DFT results

Crystal; Symmetry; Theory; Remark; Result
Cs3InF4; R3m; DFT (r2SCAN); -; "unit cell volume (hexagonal axes, 24 atoms) 636.2 Å³; volume per atom 26.51 Å³"
SnSiGeSe6; C2, #5; hybrid DFT (HSE06); -; "unit cell volume 1045 Å³; number of atoms in the cell 36; volume per atom 29.02 Å³"
SrRhCoAs2; I-4m2, #119; r²SCAN+rVV10; -; unit cell volume (Z = 2) 187.1 Å³
SrRhF6; R-3; hybrid DFT (HSE06); doubtful: it relaxed to a cell whose proportions differ from the given one's by over 8%; "unit cell volume (hexagonal axes) 436.2 Å³; number of atoms in the cell 24; volume per atom 18.18 Å³"
Cr23C6; Fm-3m, #225; r²SCANh; -; "unit cell volume 1364 Å³; number of formula units Z 4"
La4AlN3; I4mm, #107; DFT (r2SCAN); -; unit cell volume (Z = 6) 1004 Å³
GaAlB2P4; Pm; GAM; -; "unit cell volume 127.0 Å³; number of formula units Z 1; volume per atom 15.87 Å³"
NiCu5; C2/m, #12; SevenNet-l3i5 (machine-learned potential); -; unit cell volume (12 atoms) 139.3 Å³
V; Pm-3n, #223; r²SCAN+rVV10; -; unit cell volume (8 atoms) 107.4 Å³
KCoO2; R-3m, #166; r²SCAN+U+rVV10; -; "unit cell volume (hexagonal axes) 130.7 Å³; number of formula units Z 3"
YAgPb2S4; P2/m, #10; MACE-MPA-0 (machine-learned potential); -; unit cell volume (Z = 1) 194.8 Å³
RuSb; Pnma, #62; DFT-PBEsol; -; unit cell volume (Z = 4) 145.1 Å³
Sr3CrO5; Pmmm, #47; r²SCAN+U+rVV10; -; "unit cell volume 123.9 Å³; number of formula units Z 1"
Ni12AlSi3; P4/mmm, #123; HSE12; -; unit cell volume (Z = 1) 166.8 Å³
Pd2NiAg2Cu7; Pmm2, #25; r²SCAN+rVV10; -; "unit cell volume 153.2 Å³; number of formula units Z 1"
Cr2TiSe4; C2/m, #12; DFT (r2SCAN); -; "unit cell volume (14 atoms) 284.5 Å³; volume per atom 20.32 Å³"
half-Heusler LiAlGe; -; DFT-PBEsol; -; "unit cell volume (12 atoms) 214.1 Å³; volume per atom 17.84 Å³"
Mg2CdZn2Te5; I-4m2, #119; DFT-PBEsol; -; "unit cell volume 625.9 Å³; number of formula units Z 2"
LaY2ScO6; R3, #146; DFT (LDA); -; "unit cell volume (hexagonal axes) 406.2 Å³; number of formula units Z 3"
Ba4AgAu2Bi; R-3m; DFT (r2SCAN); -; "unit cell volume (hexagonal axes) 852.0 Å³; number of formula units Z 3"
Cu6GaGe; Pmm2, #25; DFT-PBEsol; -; "unit cell volume (8 atoms) 98.06 Å³; volume per atom 12.26 Å³"
ordered Sr0.5Ca0.5Mg2Al2N4; P1, #1; DFT-PBEsol; -; "unit cell volume (18 atoms) 218.6 Å³; volume per atom 12.15 Å³"
KCdCl2Br; P4/mmm; GAM; -; unit cell volume (Z = 1) 158.3 Å³
In4AlGa3O12; R3, #146; DFT-PBE; -; "unit cell volume (hexagonal axes) 687.4 Å³; number of formula units Z 3"
MgSnP2C2; Pmm2, #25; DFT (LDA); doubtful: it relaxed to a cell whose proportions differ from the given one's by over 8%; unit cell volume (Z = 1) 108.2 Å³
PbI2; R-3m, #166; DFT-PBE; -; unit cell volume (hexagonal axes, 18 atoms) 892.1 Å³
Bi3S3Te2; I4/mmm, #139; rVV10; -; "unit cell volume 905.9 Å³; number of atoms in the cell 32; volume per atom 28.31 Å³"
FeCo4Pt6Rh; Pmm2; hybrid DFT (HSE06); doubtful; unit cell volume (12 atoms) 170.8 Å³
Cu9In2Ge; P4/mmm, #123; BEEF-vdW; -; "unit cell volume (12 atoms) 171.2 Å³; volume per atom 14.26 Å³"
hexagonal-diamond Ge; P63/mmc; PW91; -; "unit cell volume 96.45 Å³; number of atoms in the cell 4"
InSbSe3; P3m1, #156; rVV10; -; "unit cell volume 138.5 Å³; number of atoms in the cell 5"
LaScO; P4/nmm, #129; DFT (r2SCAN); -; "unit cell volume 152.7 Å³; number of formula units Z 2"